DFT results

Formula & Symmetry & System & Functional & Remark & Result \\
\hline
B19 Mg$_{0.5}$Cd$_{0.5}$ & - & - & AM05 & - & density of states within about 0.4 eV of the Fermi level 0.294 states/eV per atom \\
PbCdSe$_{2}$ & P$\bar{4}$m2 & - & PET-MAD-S 1.6 (machine-learned potential) & doubtful: the cell is unstable against strain in DFT & elastic constant C11 46.71 GPa; elastic constant C12 30.15 GPa; elastic constant C13 38.00 GPa; elastic constant C33 48.89 GPa; elastic constant C44 -35.54 GPa \\
colquiriite-type CrCaLiF$_{6}$ & - & element: Li & r2SCAN & - & energy above rivals once emptied of Li 5 meV per atom \\
AgTlI$_{2}$ & I4/mcm & - & r2SCAN+rVV10 & - & energy of formation -0.51 eV per atom \\
AuCaSb & P6$_{3}$mc & - & r2SCAN & - & density 7.90 g/cm³; cohesive energy 3.61 eV/atom; states at Fermi level 0.02 per eV per atom \\
V$_{4}$Ba$_{3}$K$_{4}$O$_{15}$ & R$\bar{3}$m & - & r2SCAN+U & - & energy of formation -2.64 eV per atom \\
PtMg & P2$_{1}$3 & - & PBE & - & volume 16.5 Å³ per atom \\
Ca3PbSe4 & I4/mmm & - & r2SCAN+rVV10 & - & holes' distance to the next band at their edge 1.30 eV; electrons' least distance to the next band, among the states near their edge 0.15 eV; holes' least distance to the next band, among the states near their edge 1.21 eV; distance from the electrons' edge to the other spin's 0.00 eV; distance from the holes' edge to the other spin's 0.00 eV; mean mass of the heavier carrier 0.21 mₑ \\